Simulation summary

Crystal  Symmetry  System  Functional  Result
GaBi  P2$_1$/m, #11  -  r2SCAN+rVV10  field gradient Vzz (Ga) -2.84 ×10²¹ V/m²; field gradient's asymmetry (Ga) 0.28; quadrupole coupling size (Ga) 11.7 MHz; highest NQR line (Ga) 5.95 MHz; field gradient Vzz (Bi) 19.1 ×10²¹ V/m²; field gradient's asymmetry (Bi) 0.48
CoAg$_3$Au$_2$Sn$_8$  Pm, #6  -  GAM  density of states within about 0.4 eV of the Fermi level 0.447 states/eV per atom
Na2PaS3  C2/m  -  DFT (r2SCAN)  electron mass (at 6° from [101]) 4.7 m_e; electron mass (at 6° from [10−1]) 13 m_e; electron mass (along b) 19 m_e
Ag2In2SeS3  C2  +1.5% biaxial strain in the (001) plane  DFT-PBEsol  energy relative to the unstrained cell 2.112 meV/atom; mean in-plane stress, positive in tension 0.916 GPa
Mg5ZrAg4  P4/mmm  -  DFT (r2SCAN)  shear modulus 35.8 GPa; Young's modulus 91.9 GPa; Poisson ratio 0.28; density 5.64 g/cm³; hydrostatic bulk modulus 70.3 GPa; universal anisotropy index 1.5
rutile IrO$_2$  -  -  MACE-MPA-0 (machine-learned potential)  bulk modulus 256 GPa
Ba$_2$Au$_3$Sn  Imm2, #44  -  DFT (r2SCAN)  field gradient Vzz (Sn) -7.06 ×10²¹ V/m²; field gradient's asymmetry (Sn) 0.58
Sr$_3$Ga$_4$Al$_2$  P$\bar{6}$m2, #187  -  DFT (r2SCAN)  wavelength (dip in reflectance) 510 nm; reflectance (dip in reflectance) 30 %
Cu$_3$ZnFe$_4$O$_{12}$  Im$\bar{3}$, #204  -  DFT (r2SCAN)  Curie Weiss temperature -244 K
NaGd(NH2)4  C2/c  -  hybrid DFT (HSE06)  theoretical band gap 4.30 eV
HfZrC$_2$  P4/mmm, #123  -  PBEsol+SOC  plasma energy (a) 3.1 eV; plasma energy (c) 3.1 eV
NbV$_2$Sn  Ama2, #40  -  PET-MAD-S 1.6 (machine-learned potential)  bulk modulus 147 GPa